{"formula": "V2Co3", "sg": "I4/mmm", "xc": "SevenNet-l3i5 (machine-learned potential)", "conventional cell volume (Z = 2) [Å³]": 113.9}
{"formula": "Ca2Pt3In", "sg": "R-3m", "xc": "r2SCAN", "conventional cell volume (hexagonal axes) [Å³]": 358.6, "number of formula units Z": 3}
{"formula": "ScSF", "sg": "Pmmn", "xc": "HSE06+D3", "conventional cell volume [Å³]": 113.1, "number of atoms in the cell": 6, "volume per atom [Å³]": 18.84}
{"formula": "cubic AlGaO3", "sg": "Pm-3m", "xc": "r2SCAN", "volume of the unit cell [Å³]": 47.55, "number of atoms in the cell": 5}
{"formula": "tetragonal TlNaTe2", "sg": "I-42d", "xc": "r²SCAN+rVV10", "volume of the conventional unit cell [Å³]": 619.8, "number of formula units Z": 4}
{"formula": "rhombohedral CoTi", "sg": "R-3m", "xc": "MEAM (force field)", "cell volume (hexagonal axes, Z = 9) [Å³]": 237.5}
{"formula": "cubic cesium lithium molybdate", "xc": "AM05", "unit cell volume [Å³]": 600.1, "number of formula units Z": 4}
{"formula": "orthorhombic Re2YSiC", "sg": "Cmcm", "xc": "PBEsol", "conventional cell volume (Z = 4) [Å³]": 306.6}
{"formula": "orthorhombic SnY", "sg": "Cmcm", "xc": "r2SCAN", "unit cell volume [Å³]": 220.3, "number of formula units Z": 4}
{"formula": "rhombohedral Zn3Cd2S3Te2", "sg": "R3m", "xc": "PBEsol", "cell volume (hexagonal axes) [Å³]": 741.2, "number of formula units Z": 3, "volume per atom [Å³]": 24.71}
{"formula": "cubic molybdenum (Mo)", "sg": "Fd-3m", "xc": "rSCAN", "conventional cell volume [Å³]": 388.4, "number of atoms in the cell": 24, "volume per atom [Å³]": 16.18}
{"formula": "triclinic C26H26Br2N2Se3", "sg": "P-1", "xc": "rVV10", "unit-cell volume [Å³]": 1277, "number of atoms in the cell": 118}
{"formula": "tetragonal NbTaP2O10", "sg": "P4mm", "xc": "r2SCAN", "unit cell volume [Å³]": 168.0, "number of formula units Z": 1, "volume per atom [Å³]": 12.00}
{"formula": "monoclinic Bi7O5F11", "sg": "C2", "xc": "PBE0", "remark": "it relaxed far from the starting structure", "volume of the unit cell (46 atoms) [Å³]": 696.9, "volume per atom [Å³]": 15.15}
{"formula": "Ga2AlAs3", "sg": "I-4m2", "xc": "PET-OMAD-S (machine-learned potential)", "unit cell volume (Z = 2) [Å³]": 273.5, "volume per atom [Å³]": 22.79}
{"formula": "rhombohedral HfBaSiCl", "sg": "R3m", "xc": "PBEsol", "conventional cell volume (hexagonal axes, Z = 3) [Å³]": 302.4}
{"formula": "brownmillerite-type GaFeCa2O5", "xc": "HSE06", "unit cell volume [Å³]": 443.5, "number of formula units Z": 4}
{"formula": "monoclinic Ni3Si7P10", "sg": "Cm", "xc": "r2SCAN", "volume of the conventional unit cell (Z = 2) [Å³]": 690.0, "volume per atom [Å³]": 17.25}
{"formula": "δ-Ni2Al3", "xc": "SevenNet-0 (machine-learned potential)", "volume of the unit cell (Z = 1) [Å³]": 68.89, "volume per atom [Å³]": 13.78}
{"formula": "rhombohedral Sn2Si3C5", "sg": "R3m", "xc": "PBEsol", "unit cell volume (hexagonal axes) [Å³]": 375.0, "number of atoms in the cell": 30}
{"formula": "LaGaAl3", "sg": "Fmm2", "xc": "PBEsol", "conventional cell volume (20 atoms) [Å³]": 405.2, "volume per atom [Å³]": 20.26}
{"formula": "rhombohedral arsenic trioxide (As2O3)", "sg": "R3m", "xc": "LDA", "remark": "doubtful: it relaxed to a cell whose proportions differ from the given one's by over 8%", "unit-cell volume (hexagonal axes, Z = 3) [Å³]": 244.9, "volume per atom [Å³]": 16.33}
{"formula": "orthorhombic titanium monoboride (TiB)", "sg": "Pnma", "xc": "LAK", "unit cell volume (8 atoms) [Å³]": 86.32}
{"formula": "rhombohedral vanadium diselenide (VSe2)", "sg": "R3m", "xc": "LDA", "unit-cell volume (hexagonal axes, 9 atoms) [Å³]": 167.6}
{"formula": "orthorhombic YPS", "sg": "Pnma", "xc": "r2SCAN", "unit cell volume [Å³]": 480.5, "number of atoms in the cell": 24, "volume per atom [Å³]": 20.02}
{"formula": "monoclinic TaCsSb2O8", "sg": "C2/m", "xc": "SevenNet-l3i5+D3(BJ) (machine-learned potential)", "cell volume (Z = 2) [Å³]": 472.4, "volume per atom [Å³]": 19.68}
{"formula": "Sr3MnO5", "sg": "C2/c", "xc": "r²SCAN+U", "volume of the unit cell [Å³]": 1520, "number of formula units Z": 12, "volume per atom [Å³]": 14.07}
{"formula": "triclinic lithium nickel oxide (LiNiO2)", "sg": "P-1", "xc": "r2SCAN", "volume of the conventional unit cell (16 atoms) [Å³]": 130.2, "volume per atom [Å³]": 8.140}
{"formula": "Mn2BeB7", "sg": "Pm", "xc": "r2SCAN", "cell volume (10 atoms) [Å³]": 73.70, "volume per atom [Å³]": 7.370}
{"formula": "monoclinic La2CaBa3N4", "sg": "Pm", "xc": "r2SCAN", "unit cell volume [Å³]": 263.2, "number of formula units Z": 1, "volume per atom [Å³]": 26.32}
{"formula": "orthorhombic BiIn2SbO8", "sg": "Immm", "xc": "PBEsol", "unit cell volume (24 atoms) [Å³]": 310.1}
{"formula": "orthorhombic Pb24O23Se", "sg": "Amm2", "xc": "HSE06+D3", "unit-cell volume (Z = 2) [Å³]": 1905}